Simulation summary

Compound  Symmetry  Method  Remark  Result
PbMgFe2O6  R3  r2SCAN+U  -  conventional cell volume (hexagonal axes) 333.3 Å³; number of atoms in the cell 30
AlIn2Sb3  P3m1  DFT (PBEsol)  -  conventional cell volume 195.6 Å³; number of atoms in the cell 6
W2NbC2  R-3m  DFT (PBEsol)  -  conventional cell volume (hexagonal axes, Z = 3) 176.8 Å³; volume per atom 11.78 Å³
MnCrAs  P4/nmm  DFT (PBEsol)  doubtful  conventional cell volume 78.16 Å³; number of formula units Z 2
BiGa2SbS4  P2  DFT-LDA  -  conventional cell volume (Z = 1) 171.5 Å³; volume per atom 21.44 Å³
InGaSeTe  Cm  DFT-LDA  -  conventional cell volume 464.4 Å³; number of formula units Z 4
SrKCO3F  P-6m2  WC  -  conventional cell volume 111.3 Å³; number of formula units Z 1
InSr3P3  Pnma  r2SCAN meta-GGA  -  conventional cell volume 778.7 Å³; number of formula units Z 4
CrPO5  P4/n  optPBE-vdW  -  conventional cell volume (Z = 2) 163.5 Å³
NdS  Fm-3m  PET-OMat-S (machine-learned potential)  -  conventional cell volume (Z = 4) 190.3 Å³; volume per atom 23.79 Å³
SnCN2  R-3m  r2SCAN meta-GGA  -  conventional cell volume (hexagonal axes) 194.6 Å³; number of formula units Z 3
Ta3CoS6  P6_322  r2SCAN meta-GGA  -  conventional cell volume (Z = 2) 347.0 Å³
Sn2ZrPb3O9  Cmm2  DFT (PBE)  -  conventional cell volume (30 atoms) 432.0 Å³
GeBiGaTe4  I-4m2  DFT (PBE)  -  conventional cell volume (Z = 2) 435.5 Å³
SnNi4  R-3m  DFT (PBEsol)  -  conventional cell volume (hexagonal axes, 15 atoms) 195.0 Å³
NiV  P4/nmm  MS-PBEl  -  conventional cell volume (Z = 2) 47.43 Å³